Simulation summary

BH2O5V (space group P-1); at 0 K, the Pockels tensor; maximum rij^S 0.00 pm/V; maximum clamped EO figure of merit n³r/εr (εr in the field direction) 0.00 pm/V; clamped Pockels figure of merit n³r maximised over direction 0.0 pm/V